First-principles data

monoclinic Ge$_{3}$C$_{2}$ (Cm, monoclinic) | PET-OMAD-S (machine-learned potential) | unit cell volume (20 atoms): 273.6 Å³ | volume per atom: 13.68 Å³
orthorhombic MoW$_{2}$O$_{9}$ (Cmmm, orthorhombic) | PBEsol | unit cell volume (24 atoms): 360.5 Å³
Zr3Ti2C4N (Imm2) | r2SCAN | unit-cell volume: 236.8 Å³ | number of formula units Z: 2
L21 SnTiNi$_{2}$ | PBE0 | unit cell volume: 221.8 Å³ | number of formula units Z: 4
trigonal Cs$_{6}$OTe$_{2}$ (P$\bar{3}$m1, trigonal) | vdW-DF3-opt2 | unit cell volume: 367.0 Å³ | number of atoms in the cell: 9
tetragonal Ni$_{2}$Ti (I4/mmm, tetragonal) | r2SCAN | unit-cell volume: 73.02 Å³ | number of atoms in the cell: 6
Tl$_{3}$AsS$_{4}$ fangite | r2SCAN | volume of the unit cell (Z = 4): 914.6 Å³ | volume per atom: 28.58 Å³
orthorhombic Nb$_{2}$Ta (Fmmm, orthorhombic) | PET-OMat-S (machine-learned potential) | conventional cell volume: 219.5 Å³ | number of formula units Z: 4
cubic PbSnCr$_{6}$ (Pm$\bar{3}$, cubic) | r2SCAN | unit cell volume (Z = 1): 110.2 Å³ | volume per atom: 13.77 Å³
hexagonal Pt$_{2}$Si$_{3}$ (P6$_{3}$/mmc, hexagonal) | RPBE | volume of the unit cell: 164.5 Å³ | number of atoms in the cell: 10
hexagonal In$_{2}$CuPdNi$_{2}$ (P$\bar{6}$m2, hexagonal) | r2SCAN+rVV10 | unit-cell volume: 88.20 Å³ | number of atoms in the cell: 6
hexagonal Ir$_{3}$NaB (P6/mmm, hexagonal) | r2SCAN+SOC | unit cell volume: 141.2 Å³ | number of formula units Z: 2
rhombohedral Zn$_{3}$Mg$_{2}$STe$_{4}$ (R3m, rhombohedral) | PBEsol+D3 | volume of the unit cell (hexagonal axes): 834.6 Å³ | number of formula units Z: 3 | volume per atom: 27.82 Å³
rhombohedral Al$_{3}$Ga$_{3}$InAs$_{7}$ (R3m, rhombohedral) | PBEsol | unit cell volume (hexagonal axes, 42 atoms): 986.7 Å³
orthorhombic V$_{2}$TiZrN$_{4}$ (Pmmm, orthorhombic) | PBEsol | unit-cell volume: 76.93 Å³ | number of formula units Z: 1 | volume per atom: 9.616 Å³
tetragonal In$_{12}$AgCa$_{3}$ (P4/mmm, tetragonal) | r2SCAN | unit cell volume: 402.1 Å³ | number of atoms in the cell: 16
orthorhombic Ti$_{2}$FeSi$_{2}$ (Immm, orthorhombic) | HSE06 | unit cell volume: 135.1 Å³ | number of atoms in the cell: 10
monoclinic TiAlS$_{3}$ (Cm, monoclinic) | r2SCAN+rVV10 | unit-cell volume: 2885 Å³ | number of atoms in the cell: 160 | volume per atom: 18.03 Å³
Sr4Ni3C5 (C2/m) | r2SCAN | cell volume V (24 atoms): 424.8 Å³
V7Re (I4/mmm) | LDA | unit-cell volume (16 atoms): 204.2 Å³
orthorhombic CdHg$_{2}$Te$_{2}$S (Cmc2$_{1}$, orthorhombic) | HSE06+D3 | unit cell volume: 725.8 Å³ | number of formula units Z: 4
orthorhombic WY$_{2}$N$_{4}$ (Fddd, orthorhombic) | r2SCAN+D3(BJ) | unit-cell volume (Z = 8): 826.1 Å³
Mg6SbAs3 (Cm) | PET-MAD-S 1.6 (machine-learned potential) | volume of the unit cell: 451.9 Å³ | number of atoms in the cell: 20 | volume per atom: 22.60 Å³
Sc4RhPt2Zn (R-3m) | r2SCAN | volume of the unit cell (hexagonal axes): 421.2 Å³ | number of atoms in the cell: 24